{"formula": "hexagonal BiSnAu2", "sg": "P-6m2", "xc": "r²SCAN", "unit cell volume (Z = 1) [Å³]": 98.04, "volume per atom [Å³]": 24.51}
{"formula": "cubic GeTe", "sg": "Fm-3m", "xc": "LDA", "unit cell volume (8 atoms) [Å³]": 203.6}
{"formula": "Mg2In2Te5", "sg": "P-3m1", "xc": "r2SCAN+rVV10", "unit cell volume [Å³]": 290.8, "number of formula units Z": 1}
{"formula": "ZnGa2SnO6", "sg": "R3", "xc": "r²SCAN", "unit cell volume (hexagonal axes, Z = 3) [Å³]": 315.2}